First-principles data

- InPdLu (P6̄2m): DFT (r2SCAN) formation energy -0.9 eV atom⁻¹
- Ra4PbF10 (R-3m): DFT (r2SCAN) energy above the convex hull 11 meV atom⁻¹, atomization energy per atom 4.92 eV atom⁻¹, D_calc 6.92 g/cc, formation energy per atom including spin-orbit coupling -3.730 eV atom⁻¹
- Cd₂MgS₃ (P3̄m1): DFT (PBEsol) volume 19 A^3/atom
- AuAsO4 (C2/c): DFT (r2SCAN) (remark: without LO-TO splitting) maximum zone-center phonon frequency (no LO-TO splitting) 864 1/cm